DFT-r2SCAN predicts that Ba4Ta2O9 (P63/m) has an average linear CTE at 200 K of 4.7 ppm/K, an average linear CTE at room temperature of 5.6 ppm/K, an average linear CTE at 400 K of 6.0 ppm/K, an average linear CTE at 500 K of 6.3 ppm/K, an average linear CTE at 700 K of 6.5 ppm/K and an average linear CTE at 1000 K of 6.7 ppm/K.
DFT-r2SCAN gives Gd3Ga5O12 (Ia-3d) an average linear CTE at 1000 K of 8.9 ppm/K and an average linear CTE at 1300 K of 9.0 ppm/K.
DFT-r2SCAN predicts that SrY2O4 (Pnma) has an average linear CTE at 1000 K of 11.8 ppm/K.
DFT-r2SCAN predicts that CuAu-ordered GaAlAs2 (P-4m2) has an average linear CTE at 100 K of 1.8 ppm/K, an average linear CTE at 200 K of 4.5 ppm/K, an average linear CTE at room temperature of 5.4 ppm/K, an average linear CTE at 400 K of 5.8 ppm/K, an average linear CTE at 500 K of 6.0 ppm/K and an average linear CTE at 700 K of 6.2 ppm/K.
DFT-r2SCAN predicts that Ni2HfGa (Fm-3m) has an average linear CTE at 100 K of 8.8 ppm/K, an average linear CTE at 200 K of 11.5 ppm/K, an average linear CTE at room temperature of 12.2 ppm/K, an average linear CTE at 400 K of 12.4 ppm/K, an average linear CTE at 500 K of 12.6 ppm/K and an average linear CTE at 700 K of 12.7 ppm/K.
Experimentally, Ni2P (P-62m) has a linear thermal expansion coefficient of 15.05 10⁻⁶/K (300 to 1073 K). DFT-r2SCAN predicts that hexagonal Ni2P has an average linear CTE at 100 K of 10.1 ppm/K, an average linear CTE at 200 K of 14.2 ppm/K, an average linear CTE at room temperature of 15.6 ppm/K, an average linear CTE at 400 K of 16.2 ppm/K and an average linear CTE at 500 K of 16.5 ppm/K.
DFT-r2SCAN gives tau-boride V2Co21B6 an average linear CTE at 100 K of 4.2 ppm/K, an average linear CTE at 200 K of 7.8 ppm/K, an average linear CTE at room temperature of 9.3 ppm/K, an average linear CTE at 400 K of 10.0 ppm/K, an average linear CTE at 500 K of 10.3 ppm/K and an average linear CTE at 700 K of 10.7 ppm/K.
r²SCAN+rVV10 predicts that 2H-WS2 (P63/mmc) has an average linear CTE at 100 K of 4.1 ppm/K, an average linear CTE at 200 K of 6.1 ppm/K, an average linear CTE at room temperature of 6.9 ppm/K, an average linear CTE at 400 K of 7.2 ppm/K, an average linear CTE at 500 K of 7.4 ppm/K and an average linear CTE at 700 K of 7.6 ppm/K.
DFT-r2SCAN predicts that Mg2Rh (I4/mmm) has an average linear CTE at 100 K of 5.4 ppm/K, an average linear CTE at 200 K of 9.9 ppm/K, an average linear CTE at room temperature of 11.3 ppm/K, an average linear CTE at 400 K of 11.9 ppm/K, an average linear CTE at 500 K of 12.2 ppm/K and an average linear CTE at 700 K of 12.5 ppm/K.
r²SCAN+U predicts that LuWO4 (P2/c) has an average linear CTE at 100 K of 3.4 ppm/K, an average linear CTE at 200 K of 5.8 ppm/K, an average linear CTE at room temperature of 7.0 ppm/K, an average linear CTE at 400 K of 7.6 ppm/K, an average linear CTE at 500 K of 8.0 ppm/K and an average linear CTE at 700 K of 8.3 ppm/K.
DFT-r2SCAN gives orthorhombic PdGe an average linear CTE at 100 K of 8.8 ppm/K, an average linear CTE at 200 K of 11.7 ppm/K, an average linear CTE at room temperature of 12.4 ppm/K, an average linear CTE at 400 K of 12.6 ppm/K, an average linear CTE at 500 K of 12.8 ppm/K and an average linear CTE at 700 K of 12.9 ppm/K.
r²SCAN+rVV10 predicts that Bi6WO12 (R-3) has an average linear CTE at 1000 K of 8.9 ppm/K.